Calculated properties

MgTaVO6 (space group P42nm) was studied in r2SCAN meta-GGA, where its average QTAIM charge of Mg equals 1.77 e, its average QTAIM charge of Ta equals 3.04 e, its average QTAIM charge of V equals 2.43 e and its average QTAIM charge of O equals -1.20 e.
CsKHgGe (space group Pbcm) was studied in HSE06 hybrid DFT, where its theoretical minimum direct energy gap equals 0.72 eV.
Within r2SCAN meta-GGA, CdTe(110) with a Rh2Ge overlayer is found to have a specific interfacial energy of 0.91 J/m2.
Within r2SCAN+rVV10, Pt-site Ni (next to 12 Pt) in Pt7Cu (space group Fm-3m) (1 in 28) is found to have an energy of substitution of -0.05 eV.
Within r2SCAN+rVV10 with HSE06 band edges, interstitial Li in PdSeO3 (space group C2/m) (remark: further charges may be stable) is found to have a number of unpaired electrons in the +1 charge state of 0.00 and a number of unpaired electrons in the 0 charge state of 1.
Within r2SCAN with HSE06 band edges, Y-site Mg in Y2Mo3O12 (space group Pba2) (site 4c at 0.19 0.5 0.47, in the growth that favours it most) is found to have a defect formation energy at mid-gap of 1.44 eV.
Within r2SCAN meta-GGA, Ca2Al3Si4 (space group Cmc21) is found to have a Ca 3d PDOS at EF (states/eV/Ca atom) of 0.24, an Al 3p PDOS at EF (states/eV/Al atom) of 0.26 and a Si 3p PDOS at EF (states/eV/Si atom) of 0.23.
Within r2SCAN+rVV10, C16H13ClN2O3 (space group Cc) is found to have a CB effective mass me* at 15° from the a* direction of 1.6 m0, an effective electron mass in the b direction of 3.6 m0 and a me* (15° from [001]) of 16 m0.
A disordered solid solution of Ca0.022Zn0.978Se (space group F-43m) was studied in r2SCAN meta-GGA, where its average Zn–Se nearest-neighbor distance equals 2.46 Å and its average Ca–Se nearest-neighbor distance equals 2.75 Å.
Sc3SeBr4Cl3 (space group P3m1) was studied in r2SCAN+rVV10, where its average volume of scandium atoms by Bader partitioning equals 10.2 Å^3, its average volume of selenium atoms by Bader partitioning equals 34.5 Å^3, its average volume of bromine atoms by Bader partitioning equals 35.3 Å^3 and its average volume of chlorine atoms by Bader partitioning equals 31.5 Å^3.
MgZrRuRh (space group F-43m) was studied in r2SCAN meta-GGA, where its G equals 72.7 GPa, its modulus of elasticity equals 190 GPa, its Poisson ratio (ν) equals 0.31, its mass per unit volume equals 8.26 g/cc, its bulk modulus equals 163 GPa and its universal elastic anisotropy index equals 0.03.
Within DFT (PBEsol), MgCd3S3Se (space group P3m1) is found to have an enthalpy of formation of -0.80 eV atom⁻¹.